crystal	space group	theory	heat of formation [eV per atom]
BaCoSi	P4/nmm, no. 129	r2SCAN+rVV10	-0.4